{"compound": "ordered Zr₀.₅Ti₀.₅S₂", "space_group": "P3̄m1, no. 164", "system": "biaxially strained by +2.4% in the (0001) plane, cell otherwise fixed", "method": "HSE", "remark": "doubtful: the step to a band edge, which was taken from another method's bands, may not hold here", "theoretical Eg [eV]": 0.92}
{"compound": "Na₂SnSiO₅", "space_group": "P4/nmm, no. 129", "method": "r²SCAN", "theoretical Eg [eV]": 3.24}
{"compound": "Li₄Cu₂S₃", "space_group": "Fmmm, no. 69", "method": "HSE", "theoretical Eg [eV]": 2.57}
{"compound": "K3Br2Cl", "space_group": "P-3m1", "method": "HSE", "theoretical Eg [eV]": 5.70}
{"compound": "Ag₂AuI₃", "space_group": "P3m1, no. 156", "method": "HSE", "theoretical Eg [eV]": 1.47}
{"compound": "BiSbSeTe₂", "space_group": "R3m, no. 160", "system": "ultrathin sheet, 3 ML", "method": "PBE+D3(BJ)", "theoretical Eg [eV]": 0.29}
{"compound": "Mn2GaAl2Ge", "space_group": "P4mm", "method": "GGA-PBEsol", "theoretical Eg [eV]": 0.00}
{"compound": "AlPO₄", "space_group": "I4̄, no. 82", "system": "P = 8 GPa", "method": "DFT-LDA", "remark": "doubtful: it relaxed to a cell whose proportions differ from the given one's by over 8%", "theoretical Eg [eV]": 6.13, "measured": "AlPO4 (phase not stated) at ambient pressure: optical gap 8.1 eV"}
{"compound": "SrPdAs", "space_group": "P6₃/mmc, no. 194", "method": "r²SCAN", "theoretical Eg [eV]": 0.00}
{"compound": "ordered Hf₀.₇₅Zr₀.₂₅N", "space_group": "Pm3̄m, no. 221", "system": "lattice parameters set to Hf₃TiN₄ values", "method": "HSE", "theoretical Eg [eV]": 0.00}
{"compound": "SnGeSeTe", "system": "sheet, -1.6% uniaxial strain in its plane, at right angles to a shortest lattice vector", "method": "DFT-LDA", "theoretical Eg [eV]": 0.69}
{"compound": "BaBe₂N₂", "space_group": "I4/mcm, no. 140", "method": "GGA-PBE", "theoretical Eg [eV]": 1.28}